## ZrSnO4 in Pmmm, temperature: 300
Boltzmann equation in r2SCAN results
average lattice thermal conductivity at 300 K from the Boltzmann transport equation with r2SCAN: 23.69 W m-1 K-1
lattice thermal conductivity along the least conductive direction at 300 K (r2SCAN): 19.8 W m-1 K-1
max/min LTC anisotropy at 300 K (DFT-r2SCAN + BTE): 1.55
average frequency-normalised phonon linewidth at 300 K (Boltzmann transport, r2SCAN): 1.34 %
r2SCAN BTE coherent share of κ_lat at 300 K: 2.04 %

## ZnHg2Te3 in Imm2, temperature: 300, grain: 50
Boltzmann equation in r2SCAN results
average lattice thermal conductivity at 300 K from the Boltzmann transport equation with r2SCAN: 0.92 W m-1 K-1
lowest directional κL at 300 K (r2SCAN, phonon BTE): 0.80 W m-1 K-1
max/min LTC anisotropy at 300 K (DFT-r2SCAN + BTE): 1.33
average frequency-normalised phonon linewidth at 300 K (Boltzmann transport, r2SCAN): 5.99 %
r2SCAN BTE coherent share of κ_lat at 300 K: 8.01 %
r2SCAN orientationally averaged lattice thermal conductivity κ_lat for 50 nm grains at 300 K: 0.5 W m-1 K-1